First-principles data

According to PBEsol, Mn2NiZn (P4/mmm) has a volume of the unit cell (4 atoms) of 49.30 Å³ and a volume per atom of 12.32 Å³. At the PET-OMAD-S (machine-learned potential) level, monoclinic Cd<sub>4</sub>STe<sub>3</sub> (Cm) shows a volume of the unit cell of 507.3 Å³ and a number of formula units Z of 2. At the rev-vdW-DF2 level, trigonal Bi<sub>2</sub>GeSb<sub>2</sub>Te<sub>7</sub> (P3m1) shows a volume of the unit cell of 389.7 Å³ and a number of atoms in the cell of 12. According to PBEsol, tetragonal F<sub>4</sub>NaNiTl (I4mm) has a volume of the unit cell of 203.1 Å³ and a number of formula units Z of 2. At the LDA level, Ga2TeSe (R3m) shows a volume of the unit cell (hexagonal axes) of 316.0 Å³, a number of atoms in the cell of 12 and a volume per atom of 26.33 Å³. At the r2SCAN+rVV10 level, rhombohedral Cd<sub>2</sub>S<sub>8</sub>Sn<sub>3</sub> (R-3m) shows a volume of the unit cell (hexagonal axes) of 899.0 Å³ and a number of atoms in the cell of 39. According to PBEsol, tetragonal Al<sub>2</sub>AsSb (P-4m2) has a volume of the unit cell of 103.6 Å³ and a number of formula units Z of 1. At the r2SCAN+rVV10 level, orthorhombic Al<sub>6</sub>CoRh<sub>2</sub>Ru<sub>3</sub> (Immm) shows a volume of the unit cell (Z = 2) of 307.7 Å³ and a volume per atom of 12.82 Å³. At the PBEsol level, monoclinic Ag<sub>2</sub>Cu<sub>5</sub>NiRu<sub>4</sub> (Cm) shows a volume of the unit cell of 313.4 Å³ and a number of formula units Z of 2. At the PBEsol level, orthorhombic ScSnZn (Cmcm) shows a volume of the unit cell of 231.3 Å³ and a number of formula units Z of 4. According to PBE, cubic Ti (titanium) (Fm-3m) has a volume of the unit cell of 69.12 Å³, a number of atoms in the cell of 4 and a volume per atom of 17.28 Å³. According to LDA, defect chalcopyrite zinc gallium selenide (I-4) has a volume of the unit cell of 317.2 Å³ and a number of atoms in the cell of 14. According to revPBE, tetragonal BiO<sub>2</sub>ScSe (I4mm) has a volume of the unit cell (10 atoms) of 176.6 Å³. According to PBEsol, monoclinic NbO<sub>4</sub>Zr (Pc) has a volume of the unit cell of 129.4 Å³ and a number of atoms in the cell of 12. According to r²SCAN, Mg2Ni3Sn3 (P63/mcm) has a volume of the unit cell (Z = 2) of 277.8 Å³ and a volume per atom of 17.36 Å³. At the r²SCAN level, tetragonal AgPd (I4<sub>1</sub>/amd) shows a volume of the unit cell (8 atoms) of 128.0 Å³ and a volume per atom of 16.00 Å³.